DFT results

formula	symmetry	method	result
Cr2TaMoC4	Cm, no. 8	PET-OMat-S (machine-learned potential)	unit cell volume 308.8 Å³; number of formula units Z 4; volume per atom 9.650 Å³
ScAlN2	R-3m, no. 166	GAM	unit cell volume (hexagonal axes) 120.6 Å³; number of atoms in the cell 12
La2ZnGe6	Amm2, no. 38	DFT-r2SCAN	unit cell volume (Z = 2) 397.8 Å³
PbGe8Si3	P3m1, no. 156	LAK	unit-cell volume (12 atoms) 296.7 Å³; volume per atom 24.73 Å³
RbLa4As2Te3	R-3m, no. 166	DFT-r2SCAN	unit-cell volume (hexagonal axes, 30 atoms) 1043 Å³; volume per atom 34.78 Å³
hexagonal close-packed zinc metal	-	PBE+D3	volume of the conventional unit cell (2 atoms) 28.48 Å³
Ba2YO3F	P4/nmm, no. 129	SevenNet-l3i5 (machine-learned potential)	cell volume 271.4 Å³; number of atoms in the cell 14
Cs3RuF7	P4/mbm, no. 127	DFT-r2SCAN	volume of the conventional unit cell 450.3 Å³; number of atoms in the cell 22
PbSe (lead(II) selenide)	P6_3mc, no. 186	r²SCAN+rVV10	cell volume 255.8 Å³; number of atoms in the cell 8
NaAuTe	Pmma	rev-vdW-DF2	volume of the conventional unit cell (6 atoms) 178.3 Å³
Ag2ZrF7	Cmcm, no. 63	PBE0	unit-cell volume 618.8 Å³; number of formula units Z 4
Cs2Ca6Ag2SnSb3	P4mm, no. 99	r²SCAN+rVV10	cell volume V (Z = 1) 461.2 Å³
Co3NiAl8	Pm-3m, no. 221	PET-OMat-S (machine-learned potential)	unit cell volume 181.6 Å³; number of atoms in the cell 12; volume per atom 15.14 Å³
TiV2NbO8	Cmmm, no. 65	DFT-r2SCAN	unit cell volume 252.8 Å³; number of formula units Z 2; volume per atom 10.53 Å³
GaAl3PAs3	Pm, no. 6	GFN1-xTB (tight binding)	volume of the conventional unit cell 176.1 Å³; number of formula units Z 1; volume per atom 22.01 Å³
LiAg2F6	C2/c, no. 15	DFT-r2SCAN	volume of the conventional unit cell 460.8 Å³; number of atoms in the cell 36
TiSiC2	P-4m2, no. 115	PET-OMAD-S (machine-learned potential)	cell volume V 46.61 Å³; number of atoms in the cell 4; volume per atom 11.65 Å³
YBiSe3	R3m	HSE06+D3	cell volume (hexagonal axes, 15 atoms) 403.6 Å³
BiSO	I4/mmm, no. 139	r²SCANh	cell volume V 224.9 Å³; number of formula units Z 4; volume per atom 18.74 Å³
TbScB4	P6/mmm, no. 191	DFT-r2SCAN	volume of the unit cell 66.72 Å³; number of formula units Z 1
Mg3ZnSe4	R-3m, no. 166	DFT-PBEsol	cell volume (hexagonal axes) 474.2 Å³; number of atoms in the cell 24; volume per atom 19.76 Å³
MgAg2SiO4	P-3m1, no. 164	DFT-PBE	volume of the conventional unit cell (Z = 1) 112.1 Å³
RbCu2VS4	Ama2, no. 40	vdW-DF-cx	volume of the unit cell 705.6 Å³; number of formula units Z 4
MnV2B4	Immm, no. 71	DFT (LDA)	volume of the unit cell 111.7 Å³; number of atoms in the cell 14